PBEsol+DMFT at 600 K with J = 1 eV and a fixed double counting gives MAB phase manganese aluminium boride (j: 1.0, double counting: fixed, kelvin: 600) a relative DMFT spectral weight of the magnetic ions at the poorer gap edge (taken as 0 for no gap or a gap set by a wide band) of 0.00 %.